DFT results

r2SCAN+rVV10 gives La4Bi3Te (Cmmm, #65) a total magnetic moment of 0.00 μB/formula unit.
r2SCAN+U gives Cr4O3(AsO4)2 (P-1, #2) a net moment of 0.00 μB/formula unit.
r2SCAN0 gives beta2-Na2ThF6 a net moment of 0.00 μB/formula unit.
DFT (r2SCAN) gives RuBe2 (P6_3/mmc, #194) (remark: the magnetic order is undecided) a magnetic moment of 0.32 μB/formula unit.
DFT (r2SCAN) predicts that LaBe2H7 (Cm, #8) has a net moment per formula unit of 0.00 μB.
r2SCAN+rVV10 gives Tl3SbSe4 (I-43m, #217) a net magnetic moment of 0.00 μB/formula unit.
optB88-vdW predicts that RuCu3Ni2 (P3m1, #156) (remark: another spin order may be lower) has a total magnetic moment of 0.94 μB/formula unit.
DFT (PBEsol) predicts that CrO (P42/mmc) (remark: not the ground state) has a total magnetic moment per formula unit of 3.15 μB.
DFT (r2SCAN) gives Al7C (P3) a total magnetic moment of 0.00 μB/formula unit.
DFT (r2SCAN) gives Cs2Pb2O3 (I213) a total spin moment per formula unit of 0.00 μB.
r2SCAN+rVV10 predicts that CsZr4N5 (R3m, #160) has a total magnetic moment per formula unit of 0.00 μB.
DFT (r2SCAN) predicts that Ag2Cu2CrTe4 (C2/m) (remark: another spin order may be lower) has a magnetic moment of 2.84 μB/formula unit.
DFT (r2SCAN) gives Ca2Mg3Zn3Ge3 (P-62m) a magnetic moment of 0.00 μB/formula unit.
r2SCAN+U+rVV10 predicts that CsAgMnCl4 (P2_1/m, #11) has a total magnetic moment of 0.00 μB per formula unit.
DFT (PBEsol) gives Ba2Sc8Ir5Cu3 (I4/mmm, #139) a magnetic moment of 0.00 μB per formula unit.
r2SCAN+U+rVV10 predicts that VI2 (Fd-3m, #227) has a total spin moment of 0.00 μB per formula unit.